Ag$_{6}$AsPSe$_{8}$ (Pm) by r2SCAN meta-GGA => unit cell volume 397.0 Å³, number of formula units Z 1
ordered GeS$_{0.2}$Se$_{0.4}$Te$_{0.4}$ (R3m) by r2SCAN meta-GGA => unit-cell volume (hexagonal axes, 30 atoms) 745.2 Å³
Ga$_{2}$In$_{2}$PSb$_{3}$ (P3m1) by r2SCAN meta-GGA => cell volume V 238.2 Å³, number of formula units Z 1
UBa$_{2}$Na$_{2}$O$_{2}$S$_{4}$ (P$\bar{1}$) by DFT (PBEsol) => cell volume V (Z = 1) 249.6 Å³, volume per atom 22.69 Å³